DFT results

r2SCAN+rVV10 run on CsSbTeSe3 in P-1, temperature: 300 finished: largest eigenvalue of κ_lat (r2SCAN, phonon BTE, T = 300 K) = 0.47 W/m·K, isotopically pure average lattice thermal conductivity at 300 K (r2SCAN, BTE) = 0.41 W/m·K, fractional four-phonon contribution to the inverse lifetime of heat-carrying phonons at 300 K from Boltzmann transport theory at the r2SCAN level = 13.4 %, thermal-conductivity-weighted median phonon mean free path at 300 K from r2SCAN BTE calculations = 4.3 nm, lattice thermal conductivity κ_a at 300 K from r2SCAN BTE calculations = 0.45 W/m·K, BTE-calculated b-direction phonon thermal conductivity κ_ph at 300 K in r2SCAN = 0.36 W/m·K